DFT results

Bi₂In₂Ca (space group P6₃/mmc, hexagonal) / r²SCAN / unit cell volume 343.6 Å³ / number of atoms in the cell 10 / volume per atom 34.36 Å³
ZnPtRhV (space group I4̄m2, tetragonal) / r2SCAN+D3(BJ)-ATM / unit cell volume (8 atoms) 109.8 Å³
CdHg₂O₂ (space group C2/m, monoclinic) / r²SCAN / unit cell volume (Z = 2) 172.0 Å³
hexagonal diamond Si (space group P63/mmc) / SCC-DFTB (tight binding) / unit cell volume 81.47 Å³ / number of atoms in the cell 4
MoSi2-type AlCr₂ / r2SCAN+rVV10 / unit cell volume (Z = 2) 73.65 Å³
Sn₄SiC₃ (space group Pmm2, orthorhombic) / rVV10 / unit cell volume (8 atoms) 156.2 Å³
Sb₂S₃ (space group C2/m, monoclinic) / PBE+D3(BJ) / unit cell volume (20 atoms) 474.2 Å³ / volume per atom 23.71 Å³
hexagonal La₂O₃ / HSE06 / unit cell volume 81.49 Å³ / number of formula units Z 1
Cs₂TeSe₂ (space group Pmmn, orthorhombic) / r2SCAN+rVV10 / unit cell volume 380.8 Å³ / number of atoms in the cell 10
Ru₄Ca₄B₃C (space group I4mm, tetragonal) / r²SCAN / unit cell volume 503.3 Å³ / number of formula units Z 2
Bi₃Zn₂Ti₂La₄AsO₄ (space group Fmm2, orthorhombic) / SevenNet-l3i5 (machine-learned potential) / unit cell volume 1409 Å³ / number of atoms in the cell 64
HfTa3CN3 (space group P3m1) / r2SCAN+SOC / unit cell volume 87.38 Å³ / number of atoms in the cell 8